{"formula": "Sc₃Pd₃In₂Sn intermetallic", "sg": "Amm2", "xc": "r2SCAN meta-GGA", "plasma frequency [eV]": 3.05, "r.m.s. Fermi speed [×10⁵ m/s]": 3.82, "ρ_0λ product [×10⁻¹⁶ Ω m²]": 21.7, "ω_p,min [eV]": 1.84, "maximum plasma frequency [eV]": 4.49, "electrical resistivity times electron mean free path (ρ·λ) for transport along the best axis [×10⁻¹⁶ Ω m²]": 10.6}
{"formula": "Ce2Pd9Sb3", "sg": "Cmcm", "xc": "r2SCAN meta-GGA", "plasma frequency [eV]": 2.55, "r.m.s. Fermi speed [×10⁵ m/s]": 3.05, "ρ_0λ product [×10⁻¹⁶ Ω m²]": 24.7, "ω_p,min [eV]": 2.37, "maximum plasma frequency [eV]": 2.77, "electrical resistivity times electron mean free path (ρ·λ) for transport along the best axis [×10⁻¹⁶ Ω m²]": 22.5}
{"formula": "MgZnSe₂ (magnesium zinc selenide)", "sg": "P4̄m2", "xc": "r²SCAN+rVV10", "linear thermal expansion coefficient α_a at 300 K [×10⁻⁶ K⁻¹]": 7.1, "thermal expansion coefficient along the b axis at 300 K [×10⁻⁶ K⁻¹]": 7.1, "coefficient of thermal expansion (CTE) in the c direction at 300 K [×10⁻⁶ K⁻¹]": 4.4}
{"formula": "RhCu3Al4", "sg": "P4/mmm", "xc": "optB86b-vdW", "computed E_gap [eV]": 0.0}
{"formula": "C₆H₄CsNO₃", "sg": "P2₁/c", "case": "S_O center, Wyckoff 4e, x = 0.3, y = 0.07, z = 0.97", "xc": "r²SCAN+rVV10 with HSE06 band edges", "number of unpaired spins in charge state +1": 1, "number of unpaired spins in charge state 0": 0.00}
{"formula": "amorphous Ti₀.₃₅Zr₀.₀₆Te₀.₅₉O₂", "xc": "r²SCAN+rVV10", "remark": "a learned potential made the glass; this method failed its lab check; its conductivities tend to be low", "thermal conductivity (Allen-Feldman, 100 K) [W/m·K]": 0.346, "thermal conductivity (Allen-Feldman, 150 K) [W/m·K]": 0.467, "thermal conductivity (Allen-Feldman, 200 K) [W/m·K]": 0.555, "thermal conductivity (Allen-Feldman, 250 K) [W/m·K]": 0.618, "thermal conductivity (Allen-Feldman, 400 K) [W/m·K]": 0.723, "thermal conductivity (Allen-Feldman, 500 K) [W/m·K]": 0.756}
{"formula": "CdIn₄P₄S", "sg": "R3m", "xc": "r²SCAN+rVV10", "electron density-of-states effective mass [m_e]": 0.090, "300 K effective density of conduction-band states N_C [cm⁻³]": 6.8e+17, "energy separation to the next conduction band [eV]": 0.62, "effective mass (holes) [m_e]": 0.70, "effective hole mass for density of states calculations [m_e]": 1.5, "N_V (300 K) [cm⁻³]": 4.6e+19}
{"formula": "CaNi₂Ga intermetallic", "sg": "P6₃/mmc", "case": "(112̄0) facet, 10.2-Å-thick slab", "xc": "vdW-DF2", "remark": "doubtful: it includes the strain energy of another functional's geometry", "E_surf [J/m2]": 0.9}
{"formula": "In2Ga2Se5Te", "sg": "Cm", "case": "sheet, 2 layers", "xc": "BEEF-vdW", "remark": "doubtful", "surface electron affinity [eV]": 5.9}
{"formula": "HfPdNi₂Ge₂ (hafnium palladium nickel germanide)", "sg": "P4mm", "case": "ε_biax = +2% in the (001) plane", "xc": "vdW-DF2", "computed E_gap [eV]": 0.0}
{"formula": "ScTaFeRu intermetallic", "sg": "P4mm", "xc": "r2SCAN meta-GGA", "magnitude of the Ru quadrupole coupling constant [MHz]": 15.0, "highest Ru NQR frequency [MHz]": 4.49}
{"formula": "Ag₂NiO₂ (silver nickel oxide)", "sg": "R3̄m", "xc": "DFT (PBEsol)", "mean density of states in a window of roughly ±0.2 eV centred on E_F [states/eV per atom]": 0.525, "spin polarization near the Fermi level [%]": 51.41, "maximum atom-resolved spin moment [μ_B]": 0.426}
{"formula": "Tl₂CdGeSe₄(001)", "sg": "I4̄2m", "case": "13.4-Å-thick slab", "xc": "DFT (PBEsol)", "E_surf [J/m2]": 0.7}
{"formula": "Rb3Au2I", "sg": "I4/mmm", "xc": "r2SCAN meta-GGA", "E(VB) − E(VB−1) [eV]": 0.00}
{"formula": "Ba₃As₁₄ (barium arsenide)", "sg": "P2₁/c", "case": "Se_As center, Wyckoff 4e, x = 0.39, y = 0.56, z = 0.82", "xc": "r²SCAN+rVV10 with HSE06 band edges", "(0/1+) defect level above the top of the valence band [eV]": 1.00, "(0/1+) defect level below the bottom of the conduction band [eV]": 0.76, "(1-/0) defect level above the top of the valence band [eV]": 1.32, "(1-/0) defect level below the bottom of the conduction band [eV]": 0.43}
{"formula": "Ta2AuAl", "sg": "Cmm2", "case": "on the lattice of Ta2AuZn", "xc": "r2SCAN meta-GGA", "electronic mean free path ℓ at 300 K [nm]": 7.656}
{"formula": "Bi₂OS₂", "sg": "P4/nmm", "case": "hole carriers", "xc": "HSE06 + SOC", "thermoelectric power at 600 K and a carrier density of 1e+18 cm⁻³ [uV/K]": 505, "thermoelectric power at 600 K and a carrier density of 1e+19 cm⁻³ [uV/K]": 351, "thermoelectric power at 600 K and a carrier density of 1e+20 cm⁻³ [uV/K]": 154, "thermoelectric power at 600 K and a carrier density of 1e+21 cm⁻³ [uV/K]": 35}
{"formula": "C₁₂H₁₂Cl₄Cu₂N₆", "sg": "C2/c", "xc": "r²SCAN+rVV10", "bulk modulus B [GPa]": 15}
{"formula": "NbPd₄Al₅ intermetallic", "sg": "P4/mmm", "xc": "r2SCAN meta-GGA", "unscreened Drude plasma frequency ħω_p [eV]": 5.34, "minimum unscreened plasma energy over polarizations [eV]": 4.93, "lowest plasmon excitation energy [eV]": 18.30, "negative of the ratio of the real to the imaginary part of the permittivity at 633 nm": 0.63, "solar absorptance α_s (opaque) [%]": 36, "daylight transmittance of a 10 nm film [%]": 39}
{"formula": "cadmium on top of gallium arsenide (110)", "xc": "r2SCAN meta-GGA", "γ_int [J/m2]": 0.647}
{"formula": "Tl₂CO₃", "sg": "C2/m", "xc": "r²SCAN+rVV10", "ΔE_f [eV/atom]": -1.2, "expt.": "formation enthalpy = -700 kJ/mol (298 K)"}
{"formula": "CdC₅ONH₅Cl₂", "sg": "C2/c", "xc": "r²SCAN+rVV10", "nitrogen 2p occupation number per atom": 3.6, "mean energy of the filled nitrogen 2p states measured from the valence band edge [eV]": -6.71, "hydrogen 1s occupation number per atom": 0.6, "mean energy of the filled hydrogen 1s states measured from the valence band edge [eV]": -6.26, "cadmium 4d occupation number per atom": 10, "mean energy of the filled cadmium 4d states measured from the valence band edge [eV]": -6.82}
{"formula": "Cu2SiS3", "sg": "Cmc21", "case": "Si on Cu's site", "xc": "HSE06 hybrid DFT", "(1+/3+) defect level above the top of the valence band [eV]": 0.18, "(1+/3+) defect level below the bottom of the conduction band [eV]": 2.28, "(1-/1+) defect level above the top of the valence band [eV]": 1.47, "(1-/1+) defect level below the bottom of the conduction band [eV]": 0.99}
{"formula": "rock-salt YSb", "sg": "Fm-3m", "xc": "LAK", "ΔE_f [eV/atom]": -1.2, "expt.": "formation enthalpy = -53 kcal/mol (NaCl type)"}
{"formula": "MgPd₂In₂ intermetallic", "sg": "P3̄m1", "xc": "r2SCAN meta-GGA", "Bader partial charge averaged over Mg sites [e]": 1.58, "Bader partial charge averaged over Pd sites [e]": -1.15, "Bader partial charge averaged over In sites [e]": 0.36}
{"formula": "TiW₄ intermetallic", "sg": "R3̄m", "xc": "r2SCAN meta-GGA", "bulk modulus B [GPa]": 271}
{"formula": "BaCF", "sg": "C2/m", "xc": "HSE06+BSE", "binding energy E_b of the lowest-energy direct exciton [eV]": 1.339, "index of refraction at 589 nm (excitons included)": 1.829}
{"formula": "Cs2RbTlCu4Ge4Se12", "sg": "P4cc", "case": "temperature: 300", "xc": "r2SCAN meta-GGA", "direction-averaged phonon thermal conductivity of the isotopically pure crystal at 300 K from the Boltzmann transport equation with r2SCAN [W/m·K]": 0.36, "four-phonon scattering rate of heat-carrying phonons normalized to their total rate at 300 K (Boltzmann equation, r2SCAN functional) [%]": 23.6, "cutoff MFP giving half of the total lattice thermal conductivity at 300 K by the BTE with the r2SCAN meta-GGA [nm]": 2.3}
{"formula": "Co₂FeAl(110) on top of AgIn₅Se₈(001)", "xc": "r²SCAN+rVV10", "shortest film–substrate distance [Å]": 2.32, "interface dipole potential step ΔV [eV]": -0.465}
{"formula": "vacancy-ordered double perovskite Rb₂ZrCl₆", "sg": "Fm3̄m", "xc": "r²SCAN and r²SCAN+rVV10", "low-frequency dielectric constant": 7}
{"formula": "Ba₄SbOTe", "sg": "Cmcm", "xc": "r²SCAN+rVV10", "unscreened Drude plasma frequency ħω_p [eV]": 2.05, "minimum unscreened plasma energy over polarizations [eV]": 1.49, "lowest plasmon excitation energy [eV]": 1.24, "width Δ(ħω) of the transparency band above the plasmon [eV]": 0.00, "solar absorptance α_s (opaque) [%]": 74, "daylight transmittance of a 10 nm film [%]": 63}
{"formula": "Ba₂FeOsO₆ (barium iron osmium oxide)", "sg": "R3̄m", "xc": "r²SCAN+U", "distance to the convex hull [meV/atom]": 7, "volumetric mass density [g/cc]": 7.49, "formation energy per atom including spin-orbit coupling [eV/atom]": -2.272}